formula, space group, system, method, remark, formation energy E_f of the defect with charge +3 for a Fermi level at the top of the valence band [eV], formation energy E_f of the defect with charge +2 for a Fermi level at the top of the valence band [eV]
ScInO3, R-3, "interstitial Sc, in the growth that favours it most", r2SCAN with HSE06 band edges, further charges may be stable, -5.73, -1.86